Computed values

| compound | space group | functional | volume of the conventional unit cell (16 atoms) [Å³] |
|---|---|---|---|
| lithium aluminum diselenide (LiAlSe₂) | No. 33 | DFT (r2SCAN) | 372.5 |